r2SCAN run on Sc2Ni3IrGe4 (P-4m2) finished: shear modulus of elasticity = 52.2 GPa, tensile modulus = 141 GPa, Poisson ratio = 0.35, mass per unit volume = 8.20 g/cm³, modulus of hydrostatic compression = 152 GPa, universal anisotropy index A^U = 0.42
r2SCAN run on NbNi4Zn (F-43m) finished: DOS(EF) = 0.72 per eV per atom